Q: What does DD-RSH-CAM with spin-orbit coupling give for LiAg2AsO4 [P-42c]?
A: The calculated smallest vertical gap relative to the band gap Eg, both from DD-RSH-CAM is 0.00 eV.

Q: What does DD-RSH-CAM with spin-orbit coupling give for Mg3MoN4 [P1, no. 1]?
A: The calculated smallest vertical gap relative to the band gap Eg, both from DD-RSH-CAM is 0.15 eV.

Q: What does DD-RSH-CAM give for Mg2Ti3O8 [P63mc, no. 186]?
A: The calculated smallest vertical gap relative to the band gap Eg, both from DD-RSH-CAM is 0.15 eV.

Q: What does DD-RSH-CAM with spin-orbit coupling give for LuInO3 [P63cm, no. 185]?
A: The calculated smallest vertical gap relative to the band gap Eg, both from DD-RSH-CAM is 0.24 eV.